Calculated properties

O3RaZr (Pm-3m, no. 221) / r2SCAN shifted to the HSE06 gap / energy at which direct absorption first reaches 10 per micrometre 5.36 eV / direct absorption coefficient at 589 nm 0.00 per μm / theoretical maximum power conversion efficiency of a 0.5 μm thick solar cell from direct absorption 0.0 %
Cl6CrFr2K (Fm-3m, no. 225) / r2SCAN+U+rVV10 shifted to the HSE06 gap / energy at which direct absorption first reaches 10 per micrometre 4.74 eV / direct absorption coefficient at 589 nm 0.00 per μm / theoretical maximum power conversion efficiency of a 0.5 μm thick solar cell from direct absorption 0.0 %
AcCs4O4 (C2/m, no. 12) / r2SCAN+rVV10 shifted to the HSE06 gap / energy at which direct absorption first reaches 10 per micrometre 1.25 eV / theoretical maximum power conversion efficiency of a 0.5 μm thick solar cell from direct absorption 27.2 %